Computed values

Formula; Symmetry; Theory; Result
monoclinic BaCu2O4; C2/m; r²SCAN+U; unit cell volume (Z = 6) 659.0 Å³
Cu3MgO4; Pmm2; r2SCAN meta-GGA; "unit cell volume (Z = 3) 239.5 Å³; volume per atom 9.980 Å³"
A15 Ti3Pt; -; DFT-LDA; "unit cell volume 120.4 Å³; number of formula units Z 2"
Ca2Pt2Cd; Immm; r2SCAN meta-GGA; unit cell volume (10 atoms) 222.6 Å³